At the LDA level, Ge2Nb3Sn2Ti (space group P3m1) shows a cell volume V of 151.5 Å³ and a number of formula units Z of 1.

According to r2SCAN+rVV10, Ba8P3NCl4 (space group R-3m) has a cell volume V (hexagonal axes, Z = 3) of 1587 Å³.

According to PET-OMat-S+D3(BJ) (machine-learned potential), CaMnF6 (space group R-3) has a cell volume V (hexagonal axes, Z = 3) of 347.9 Å³.

At the HISS level, Ba3SrGa4Si4 (space group P-6m2) shows a cell volume V of 310.7 Å³, a number of formula units Z of 1 and a volume per atom of 25.89 Å³.

At the r2SCAN+rVV10 level, AgIIn2Se3 (space group P1) shows a cell volume V (7 atoms) of 211.7 Å³.

According to PBEsol, Ag2AsCs3PRb (space group Pm) has a cell volume V of 268.4 Å³ and a number of atoms in the cell of 8.

At the AM05 level, Sc2La (space group Fd-3m) shows a cell volume V of 704.0 Å³, a number of formula units Z of 8 and a volume per atom of 29.33 Å³.

According to LDA, BrCsF6 (space group R-3m) has a cell volume V (hexagonal axes) of 384.9 Å³ and a number of atoms in the cell of 24.

According to PBE+D3, Bi3Se4 (space group R-3m) has a cell volume V (hexagonal axes, Z = 3) of 614.3 Å³.

At the r2SCAN level, Fe2ScSi2 (space group I4/mmm) shows a cell volume V of 143.7 Å³ and a number of formula units Z of 2.

At the r2SCAN+rVV10 level, AgHg2GaSe3S (space group Cm) shows a cell volume V (16 atoms) of 411.4 Å³.

At the r2SCAN level, AuGaV (space group P-62m) (remark: not the ground state) shows a cell volume V (Z = 3) of 146.0 Å³ and a volume per atom of 16.22 Å³.

According to PBEsol, La3Sn (space group Pm-3m) has a cell volume V of 121.2 Å³ and a number of formula units Z of 1.

According to AM05, As2BaNa4 (space group R-3m) has a cell volume V (hexagonal axes) of 567.9 Å³ and a number of formula units Z of 3.

According to PET-OMat-S (machine-learned potential), B2AsBi (space group P-4m2) has a cell volume V (4 atoms) of 69.20 Å³ and a volume per atom of 17.30 Å³.

According to PBEsol, Bi3Cd4Rb (space group P4/mmm) has a cell volume V of 252.8 Å³ and a number of atoms in the cell of 8.

According to BEEF-vdW, Mo3Ta (space group Immm) has a cell volume V of 131.2 Å³, a number of formula units Z of 2 and a volume per atom of 16.41 Å³.

According to PBEsol, HfSn2 (space group P6222) has a cell volume V (9 atoms) of 196.2 Å³.

According to PET-OMAD-S (machine-learned potential), Co2CuO4Pt (space group P2/m) has a cell volume V (8 atoms) of 78.59 Å³.

According to r2SCAN+U+rVV10, VSCl2 (space group Imm2) has a cell volume V (Z = 2) of 184.6 Å³.

At the r2SCAN level, BC2Ga3Ni9 (space group P-3m1) shows a cell volume V of 159.2 Å³, a number of atoms in the cell of 15 and a volume per atom of 10.62 Å³.

According to r2SCAN+rVV10, C20H18 (space group C2) has a cell volume V of 661.0 Å³ and a number of atoms in the cell of 76.

At the r2SCAN level, CuIn4S8Sn (space group R3m) shows a cell volume V (hexagonal axes) of 940.0 Å³, a number of atoms in the cell of 42 and a volume per atom of 22.38 Å³.

According to HSE06, As2Ga3InN2 (space group P3m1) has a cell volume V of 142.0 Å³ and a number of formula units Z of 1.